Computed values

HSE06 predicts that Ta4Nb2C3 in P3m1 has a unit-cell volume (9 atoms) of 124.1 Å³ and a volume per atom of 13.79 Å³.
MACE-MPA-0 (machine-learned potential) predicts that BaVO3 in Pm-3m has a cell volume (5 atoms) of 64.39 Å³.
r2SCAN gives the calcium lead tungsten oxide CaPb$_{3}$W$_{4}$O$_{16}$ in P$\bar{4}$ a cell volume of 349.2 Å³ and a number of formula units Z of 1.
LAK gives C54-TiSi$_{2}$ a cell volume V of 338.4 Å³ and a number of formula units Z of 8.
HSE06+D3 gives Tl2Cu2GeS4 in P2/c a unit cell volume (18 atoms) of 372.6 Å³.
r²SCAN+rVV10 predicts that the magnesium manganese telluride MgMn$_{2}$Te$_{3}$ in P4/nmm has a cell volume V of 1000 Å³ and a number of formula units Z of 6.
r2SCAN gives the gold tantalum sulfide AuTaS$_{3}$ in Cmcm a unit-cell volume of 371.8 Å³, a number of formula units Z of 4 and a volume per atom of 18.59 Å³.
SevenNet-l3i5 (machine-learned potential) predicts that ordered Mg$_{0.5}$Zn$_{0.5}$Se in Cmmm has a unit cell volume (16 atoms) of 424.9 Å³.
PBEsol gives GeGaF$_{5}$ in C2/c a cell volume V of 378.5 Å³, a number of atoms in the cell of 28 and a volume per atom of 13.52 Å³.
PET-OMAD-S (machine-learned potential) gives the potassium silver tantalum sulfide KAg$_{2}$TaS$_{4}$ in I$\bar{4}$2m (remark: doubtful: it relaxed to a cell whose proportions differ from the given one's by over 8%) a unit cell volume (16 atoms) of 385.3 Å³ and a volume per atom of 24.08 Å³.
r2SCAN gives the lanthanum manganese iron sulfide LaMnFeS$_{4}$ in Imma a unit cell volume of 630.3 Å³ and a number of atoms in the cell of 28.
r2SCAN predicts that the magnesium tantalum molybdenum nitride Mg$_{2}$Ta$_{2}$Mo$_{3}$N$_{8}$ in Cmcm has a conventional cell volume (60 atoms) of 618.6 Å³.